With HSE, we obtain for WRuIrCu (#47) a volume of the unit cell of 54.87 Å³, a number of atoms in the cell of 4 and a volume per atom of 13.72 Å³.